DFT results

Sc3Co2In3 [P-62m] by DFT (r2SCAN) → electrons per atom (filled shells, In 5p) 2.4, band centre from the Fermi level (filled shells, In 5p) -2.69 eV
AgInSb [Ima2, orthorhombic] by DFT (PBEsol) → lowest optical phonon at the zone centre (negative if imaginary) 35.61 cm⁻¹, electron-phonon coupling constant λ 1.048, electrons' mean free path at 300 K 3.877 nm
α-Li7VN4 by DFT (r2SCAN) → band edge's slope at 300 K (conduction edge at a fixed lattice) -0.14 meV/K, band edge's zero point shift (conduction edge at a fixed lattice) -199 meV, band edge's shift at 300 K (conduction edge at a fixed lattice) -217 meV
PbSe [Cmcm, orthorhombic], V(Se) defect by r2SCAN+rVV10 with HSE06 band edges (remark: further charges may be stable) → emission width at 300 K (hole capture at charge 0) 0.29 eV
SiHBr3 [P6_3, hexagonal], at 4 GPa by HSE06+BSE → binding energy of the lowest direct exciton 0.878 eV, energy of the lowest bright exciton 4.949 eV, refractive index at 589 nm with excitons 2.055
Ba3Tm2O5F2 [I4/mmm] by DFT (r2SCAN) → electron mass (in the ab plane) 0.53 m_e, electron mass (along c) 0.64 m_e
CrB-type NdGa by DFT (r2SCAN) → interband ε2 (0.5 eV) 30, interband ε2 (0.75 eV) 27, interband ε2 (1 eV) 26, interband ε2 (1.25 eV) 20, interband ε2 (1.5 eV) 15, interband ε2 (2 eV) 14
K6O2Se [P-31m, trigonal] by SevenNet-l3i5 (machine-learned potential) → lowest optical phonon at the zone centre (negative if imaginary) 73.01 cm⁻¹